Task: estimate the r²SCAN shifted to the HSE06 gap result for Ta2Ba2O7 (space group Cmcm).
Answer: direct absorption onset at α = 1 μm⁻¹ 4.99 eV, calculated blueshift of the absorption onset from the bandgap 0.56 eV, direct absorption onset at α = 10 μm⁻¹ 5.29 eV, α_direct at λ = 589 nm 0.00 per μm and ideal solar cell efficiency for a 0.5 μm thick absorber with direct absorption only 0.0 %

Task: estimate the r2SCAN result for AgPd6Fe (space group P4/mmm).
Answer: μ_Fe 3.56 μB

Task: estimate the r2SCAN result for the (100) surface of TaNiPd4Au4 (space group C2/m) (no spin).
Answer: surface formation energy 1.09 J m⁻²

Q: What does r²SCAN+rVV10 give for TaSc5C4 (space group C2/m)?
A: The magnetic moment is 0.00 μ_B/atom.